{"formula": "MoVP2", "sg": "#44", "xc": "DFT (r2SCAN)", "magnitude of the Mo quadrupole coupling constant [MHz]": 1.09, "highest NQR transition frequency for Mo [MHz]": 0.296}
{"formula": "Ga2K3As2", "sg": "#71", "xc": "r²SCAN+rVV10", "magnitude of the As quadrupole coupling constant [MHz]": 67.6, "highest NQR transition frequency for As [MHz]": 34.3}
{"formula": "brownmillerite-type GaMnCa2O5", "sg": "#62", "xc": "r²SCAN+U", "magnitude of the Mn quadrupole coupling constant [MHz]": 11.1, "highest NQR transition frequency for Mn [MHz]": 3.21, "zz component of the Ga electric-field-gradient tensor in its principal axis system [×10²¹ V/m²]": -7.69, "EFG asymmetry parameter η at the Ga site": 0.31, "magnitude of the Ga quadrupole coupling constant [MHz]": 31.8, "highest NQR transition frequency for Ga [MHz]": 16.2}
{"formula": "RuOF2", "sg": "P21/c", "xc": "DFT (r2SCAN)", "magnitude of the O quadrupole coupling constant [MHz]": 4.00, "highest NQR transition frequency for O [MHz]": 1.14}